First-principles data

When an Ag3LiO4(110) slab (P-1, triclinic) is calculated with r2SCAN, the E_vac − EF is 4.26 eV.